P63mc AlN(10-10) on Pnma ScAlO3(110) by r2SCAN+rVV10 with HSE06 band edges => valence band offset Ev(AlN) − Ev(ScAlO₃) 1.80 eV, conduction band offset Ec(AlN) − Ec(ScAlO₃) 0.913 eV
P42/nmc HfO2(001) on I4/mmm SnF4(001) by r2SCAN+rVV10 with HSE06 band edges => valence band offset Ev(HfO₂) − Ev(SnF₄) 1.79 eV, conduction band offset Ec(HfO₂) − Ec(SnF₄) 2.55 eV
hexagonal MoS₂(0001) grown on cubic GaAs(110) by r2SCAN+rVV10 with HSE06 band edges => valence band offset Ev(MoS₂) − Ev(GaAs) -0.496 eV, conduction band offset Ec(MoS₂) − Ec(GaAs) -0.356 eV
orthorhombic SrCaGe(001) grown on monoclinic ZnAs₂(100) by r2SCAN+rVV10 with HSE06 band edges => valence band offset Ev(SrCaGe) − Ev(ZnAs₂) 0.370 eV, conduction band offset Ec(SrCaGe) − Ec(ZnAs₂) 0.346 eV
tetragonal ZnSiAs₂(110) grown on zinc-blende BeTe(110) by r2SCAN+rVV10 with HSE06 band edges (remark: not checked against measurements) => valence band offset Ev(ZnSiAs₂) − Ev(BeTe) 0.20 eV, conduction band offset Ec(ZnSiAs₂) − Ec(BeTe) -0.49 eV
tetragonal AlGaAs₂(100) [zincblende (110)] grown on tetragonal CdSnP₂(110) by HSE (remark: not checked against measurements) => valence band offset Ev(AlGaAs₂) − Ev(CdSnP₂) 0.06 eV, conduction band offset Ec(AlGaAs₂) − Ec(CdSnP₂) 0.62 eV
tetragonal AgGaSe₂(103) grown on tetragonal AgAlSe₂(103), fit 4 by HSE (remark: not checked against measurements) => valence band offset Ev(AgGaSe₂) − Ev(AgAlSe₂) 0.25 eV, conduction band offset Ec(AgGaSe₂) − Ec(AgAlSe₂) -0.67 eV
P-4m2 InGaSb2(112) [zincblende (110)] on F-43m InAs(110), fit 2 by r2SCAN+rVV10 with dielectric-dependent hybrid r2SCAN band edges (remark: not checked against measurements) => valence band offset Ev(InGaSb₂) − Ev(InAs) 0.69 eV, conduction band offset Ec(InGaSb₂) − Ec(InAs) 0.46 eV
TiO₂(100) (P4₂/mnm) grown on cubic PbSe(100) by r2SCAN+rVV10 with HSE06 band edges => valence band offset Ev(TiO₂) − Ev(PbSe) -3.07 eV
fluorite CaF₂(111) grown on PuBr3-type DyCl₃(021) by r2SCAN+rVV10 with HSE06 band edges (remark: 4f levels left out) => valence band offset Ev(CaF₂) − Ev(DyCl₃) -2.67 eV, conduction band offset Ec(CaF₂) − Ec(DyCl₃) 2.03 eV
cubic ZnS(100) grown on cubic LaAlO₃(100), fit 3 by r2SCAN+rVV10 with HSE06 band edges => valence band offset Ev(ZnS) − Ev(LaAlO₃) 1.27 eV, conduction band offset Ec(ZnS) − Ec(LaAlO₃) -0.193 eV
rhombohedral KBrO₃(11-20) grown on tetragonal Ba₂OTe(001) by r2SCAN+rVV10 with HSE06 band edges => valence band offset Ev(KBrO₃) − Ev(Ba₂OTe) -3.08 eV, conduction band offset Ec(KBrO₃) − Ec(Ba₂OTe) -0.713 eV